{"formula": "Fr2Se2S", "sg": "Cmc2_1", "xc": "r²SCAN+D3(BJ)-ATM+SOC", "volume of the unit cell (20 atoms) [Å³]": 783.8, "volume per atom [Å³]": 39.19}
{"formula": "Fr2KYCl6", "sg": "Fm-3m", "xc": "r²SCAN0", "volume of the unit cell (Z = 4) [Å³]": 1411, "volume per atom [Å³]": 35.28}
{"formula": "SnSi3", "sg": "P3m1", "xc": "PET-MAD-S 1.6 (machine-learned potential)", "volume of the unit cell [Å³]": 94.26, "number of formula units Z": 1}
{"formula": "Mn3Ir", "sg": "Pm-3m", "xc": "r²SCAN", "volume of the unit cell (Z = 1) [Å³]": 60.29}
{"formula": "IrCu7Zn4", "sg": "P-1", "xc": "r²SCAN", "volume of the unit cell (Z = 1) [Å³]": 148.7, "volume per atom [Å³]": 12.39}
{"formula": "Ag5InBiO6", "sg": "P312", "xc": "MACE-MPA-0 (machine-learned potential)", "volume of the unit cell [Å³]": 200.7, "number of formula units Z": 1}
{"formula": "Pb3SnS4", "sg": "Cmmm", "xc": "PBEsol", "volume of the unit cell [Å³]": 403.1, "number of atoms in the cell": 16}
{"formula": "Y3AlO", "sg": "Pm-3m", "xc": "SG4", "volume of the unit cell (5 atoms) [Å³]": 102.4, "volume per atom [Å³]": 20.47}
{"formula": "LiZnN", "sg": "R3m", "xc": "PET-OMat-S (machine-learned potential)", "volume of the unit cell (hexagonal axes, 18 atoms) [Å³]": 222.1, "volume per atom [Å³]": 12.34}
{"formula": "Na3AgCu4O8", "sg": "P2/m", "xc": "r²SCAN+U", "volume of the unit cell [Å³]": 183.2, "number of atoms in the cell": 16}
{"formula": "melilite-type Sr2MgSi2O7", "xc": "HSE06", "volume of the unit cell (Z = 2) [Å³]": 332.9, "volume per atom [Å³]": 13.87}
{"formula": "GeAl2Te4", "sg": "R-3m", "xc": "rev-vdW-DF2", "volume of the unit cell (hexagonal axes, Z = 3) [Å³]": 578.3}
{"formula": "RbTlTe", "sg": "P2_1/m", "xc": "r²SCAN+rVV10", "volume of the unit cell (6 atoms) [Å³]": 239.4, "volume per atom [Å³]": 39.90}
{"formula": "Tl4PbTe3", "sg": "I4/mcm", "xc": "PBE", "volume of the unit cell [Å³]": 1090, "number of formula units Z": 4}
{"formula": "Sc4SeS5", "sg": "Pm", "xc": "PBEsol", "volume of the unit cell (10 atoms) [Å³]": 216.7}
{"formula": "vacancy-ordered double perovskite Cs2TeI6", "xc": "r²SCAN+rVV10", "volume of the unit cell (36 atoms) [Å³]": 1595}